Calculated properties

| Compound | Symmetry | Functional | Isochoric specific heat at 298 K [J/(g K)] |
|---|---|---|---|
| Ca3AlP3 | Cmce, No. 64 | DFT (r2SCAN) | 0.656 |
| SrCaAg2P2 | P-3m1, No. 164 | DFT (r2SCAN) | 0.350 |
| Ba2SrCaS4 | P2/m | r2SCAN+rVV10 | 0.357 |
| Ba2V3O9 | P21, No. 4 | r2SCAN+U | 0.460 |
| Hg3BeTe4 | P-43m, No. 215 | r2SCAN+rVV10 | 0.169 |
| BaYAgS3 | Cmcm, No. 63 | DFT (r2SCAN) | 0.327 |
| rutile MgF2 | P42/mnm | DFT (r2SCAN) | 0.965 |
| AgCrHfS4 | Cm, No. 8 | DFT (r2SCAN) | 0.341 |
| K2Cd2OSe2 | C2/m, No. 12 | r2SCAN+rVV10 | 0.347 |
| MgTiNi2Sb2 | I-42d, No. 122 | DFT (r2SCAN) | 0.319 |
| Mg2TeSe | Cm | r2SCAN+rVV10 | 0.363 |
| BaRuCl6 | C2/c | r2SCAN+rVV10 | 0.412 |
| KHC2O4 | P21/c | r2SCAN+rVV10 | 0.873 |
| Ni2GaO2(BO3) | Pbam, No. 55 | r2SCAN+U | 0.554 |
| Y2MnTe4 | Fd-3m, No. 227 | r2SCAN+rVV10 | 0.228 |
| AgIn5S8 | P-42m | r2SCAN+rVV10 | 0.340 |
| Ni2VO3(PO4) | Cm, No. 8 | r2SCAN+U | 0.613 |
| Pb3TiO5 | P21 | DFT (r2SCAN) | 0.250 |
| CuAuAl2S4 | I-42m | DFT (r2SCAN) | 0.395 |